Computed values

MgZn4Te5 [I-4] was studied in Meep, on r2SCAN with the gap of HSE06, where its efficiency of one zone of a flat lens at a wavelength of 633 nm equals 77.6 %.